1. ThMnCo4 in Cmmm, No. 65: r²SCAN cell volume (Z = 2) 180.0 Å³
2. InGa2P3 in P3m1, No. 156: RPBE cell volume 139.9 Å³, number of atoms in the cell 6
3. Ag5Sn in P2/m, No. 10: PBEsol cell volume (6 atoms) 105.7 Å³
4. Y3AlO in Pm-3m, No. 221: r²SCAN cell volume (5 atoms) 105.1 Å³, volume per atom 21.02 Å³
5. GaBN2 in R3m, No. 160: PBEsol cell volume (hexagonal axes) 102.7 Å³, number of atoms in the cell 12
6. Sr2ZrRuO6 in I4/m: revPBE cell volume (Z = 2) 271.6 Å³
7. HfGeSi2O8 in P3, No. 143: PBEsol cell volume 224.9 Å³, number of atoms in the cell 12, volume per atom 18.75 Å³
8. Tl3Zr6N4 in P-6m2, No. 187: r²SCAN cell volume 216.3 Å³, number of atoms in the cell 13
9. HfZrO4 in P-4m2: PET-OMat-S (machine-learned potential) cell volume (6 atoms) 68.39 Å³, volume per atom 11.40 Å³
10. GaAl3N3Sb in Cm, No. 8: PBEsol cell volume (Z = 2) 250.4 Å³
11. LaScPt2Zn in F222, No. 22: PBEsol cell volume 405.2 Å³, number of formula units Z 4
12. Sr2Pt3Ag4 in Fmmm, No. 69: HSE06 cell volume 739.6 Å³, number of atoms in the cell 36, volume per atom 20.55 Å³
13. Sr2PtZn in R3m: LDA cell volume (hexagonal axes) 361.7 Å³, number of formula units Z 3
14. HfVP in Pnma, No. 62: r²SCAN cell volume (12 atoms) 178.2 Å³
15. Cu7Ga in P2/m, No. 10: GFN1-xTB (tight binding) (remark: doubtful: it relaxed to a cell whose proportions differ from the given one's by over 8%) cell volume 118.5 Å³, number of formula units Z 1
16. Sr2Sc2O5 in P4/mmm: SCAN+rVV10 cell volume (9 atoms) 129.3 Å³
17. Mg3Zn2CdO6 in Pm, No. 6: r²SCAN cell volume (Z = 1) 150.3 Å³
18. YScInAl in P4mm: HSE06 cell volume (4 atoms) 91.24 Å³, volume per atom 22.81 Å³
19. SiGe3Te4I4 in P1: BEEF-vdW cell volume 498.7 Å³, number of formula units Z 1
20. BeHg3S2Se2 in R3m: PET-OMAD-S (machine-learned potential) cell volume (hexagonal axes) 574.3 Å³, number of atoms in the cell 24
21. Ca13Al14 in C2/m, No. 12: r2SCAN+rVV10 cell volume (Z = 2) 1380 Å³
22. Lu3ScZn2In2 in I4mm, No. 107: r2SCAN+D3(BJ)-ATM cell volume (Z = 2) 347.7 Å³
23. YSI in Pmmn, No. 59: PET-OMAD-S+D3(BJ) (machine-learned potential) (remark: doubtful: it relaxed to a cell whose proportions differ from the given one's by over 8%) cell volume 182.9 Å³, number of atoms in the cell 6
24. YInN2 in R-3m, No. 166: PBE cell volume (hexagonal axes) 165.3 Å³, number of formula units Z 3